Simulation summary

We ran PBE on Dy2Fe11Co6C3 (space group R-3m) and found that its unit cell volume (hexagonal axes, 66 atoms) is 788.0 Å³. When MoNbN2 (space group P-6m2) is calculated with PET-MAD-S 1.6 (machine-learned potential), the unit cell volume (4 atoms) is 41.47 Å³. When NaMnF3 (sodium manganese trifluoride) (space group Pnma) is calculated with r2SCAN, the unit cell volume (20 atoms) is 251.0 Å³ and the volume per atom is 12.55 Å³. We ran r2SCAN on PrY4PtAu4Ga30 (space group P4/m) and found that its unit cell volume is 762.4 Å³ and its number of formula units Z is 1. We ran PBEsol on W2CoNi (space group P4/mmm) (remark: not the ground state) and found that its unit cell volume is 51.99 Å³, its number of formula units Z is 1 and its volume per atom is 13.00 Å³. When In6As5Sb (space group P3m1) is calculated with PBEsol, the unit cell volume (12 atoms) is 350.9 Å³. When HfTi2C (space group Cmmm) is calculated with PBEsol, the unit cell volume is 121.4 Å³ and the number of formula units Z is 2. We ran r2SCAN on LaY2Al5O12 (space group I41/acd) and found that its unit cell volume is 1792 Å³, its number of formula units Z is 8 and its volume per atom is 11.20 Å³. When Sr2SCl2 (space group R-3m) is calculated with r2SCAN+D4, the unit cell volume (hexagonal axes, 15 atoms) is 450.8 Å³ and the volume per atom is 30.05 Å³. When V6GaAs (space group Pm-3) is calculated with r2SCAN, the unit cell volume (8 atoms) is 106.0 Å³. When Li3Sc2NpSe6 (space group C2/m) is calculated with r2SCAN, the unit cell volume (24 atoms) is 528.5 Å³. When U2FeAl20 (space group I-42m) is calculated with r2SCAN, the unit cell volume is 1604 Å³, the number of atoms in the cell is 92 and the volume per atom is 17.43 Å³. We ran PBE on Ga2S2Te (space group I4_1md) and found that its unit cell volume (Z = 4) is 540.4 Å³. When Ni5Co6 (space group C2/m) is calculated with EAM (force field), the unit cell volume is 242.8 Å³ and the number of atoms in the cell is 22. When InGa5P4As2 (space group Cm) is calculated with SevenNet-0 (machine-learned potential), the unit cell volume is 542.7 Å³ and the number of formula units Z is 2. We ran r2SCAN+rVV10 on InSnS2 (space group P-1) and found that its unit cell volume (32 atoms) is 812.5 Å³.